La (111) bonded to KCl (001) by r2SCAN+rVV10 (remark: this method failed a lab check: a work of adhesion's change between two substrates) → separation work 0.44 J/m2, work of adhesion (capped at twice the metal surface energy) 0.44 J/m2, Young's contact angle 119 °
Cu2SnS3 (dicopper tin trisulfide) (space group Imm2, #44) by r2SCAN → shear modulus 29.6 GPa, Young modulus 78.3 GPa, negative ratio of transverse to axial strain 0.32, D_calc 4.74 g/cm³, bulk modulus B 74.5 GPa, A^U 0.93; vs measured: Cu2SnS3 (cubic, F-43m): density 4.68 g/cm³ (experimental, not X-ray)
TcCo2Ru (space group P3m1, #156) by r2SCAN → mean atomic volume 13 Å³ per atom
AgAl5Te8 (space group P-42m, #111) by a search for surface states (r2SCAN+rVV10) → computed intrusion of empty surface bands into the bulk gap 0.02 eV, computed extent of occupied surface states into the band gap 0.05 eV, computed energy range of the band gap covered by surface states 0.07 eV
Al4SiC4 (space group P6_3mc, #186), Ti atom occupying an Al lattice site (Ti_Al), Wyckoff site 2b, x = 1/3, y = 2/3, z = 0.08 by r2SCAN with HSE06 band edges (remark: further charges may be stable) → charge-state transition level (0/+1) referenced to the VBM 1.91 eV, donor ionization energy (0/+1) 0.02 eV
V2O5 (divanadium pentoxide) (space group C2/m, #12), V 2p core level, reference: vanadium, in space group 229 by r2SCAN → binding energy with respect to the top of the valence band 514.69 eV, XPS chemical shift 2.59 eV, initial-state term of the binding energy shift ΔE_B 0.87 eV, final-state part of the XPS binding energy shift 1.72 eV
Ba2TeSe5 (space group Cm, #8) by r2SCAN+rVV10 and r2SCAN → electron Fröhlich parameter α_e 0.747, e⁻ polaron binding energy 11 meV, electron effective mass including polaronic renormalisation 0.34 mₑ, mean LO phonon frequency ω_LO 14 meV
KBaSeBr (space group P4/mmm), on the lattice of KBaSeCl by HSE06+BSE → binding energy of the first direct exciton 0.574 eV, lowest bright exciton energy 2.613 eV, n at 589 nm including e–h interaction 2.278
SnTe (stannous telluride) (space group R3m, #160) by r2SCAN+rVV10 → bulk modulus K 37 GPa; vs measured: SnTe (cubic, Fm-3m): bulk modulus 45.7 GPa (single crystal, 80 K, from single-crystal elastic constants)
Li3(TeO3)(OH) (space group P2_1/m, #11) by r2SCAN+rVV10 → in-plane effective electron mass m*_e,∥ 1.8 mₑ, n-type DOS effective mass 2.5 mₑ, N_c at 300 K 9.8e+19 cm^-3, spacing of the two lowest CBs 0.20 eV, effective mass (holes) 2.9 mₑ, effective hole mass in the layer plane 4.5 mₑ
ScIrZn2 (space group I4/mmm, #139), 193Ir Mössbauer spectrum by r2SCAN → chemical isomer shift of Ir relative to iridium metal 0.29 mm/s
HgAs4 (space group P2_12_12_1, #19) by HSE06 → computed smallest direct gap 1.34 eV